## Mg2ZrN2 (P-3m1), -3% uniaxial strain along [0001], other dimensions held
DFT (PBEsol) results
remark: without LO-TO splitting
highest zone-center phonon: 488 cm⁻¹

## ZrNb2 (P4/nmm)
r2SCAN with the coupling to phonons results
Sommerfeld coefficient γ in r2SCAN, with any correction for spin-orbit coupling: 27.98 mJ/(mol K²)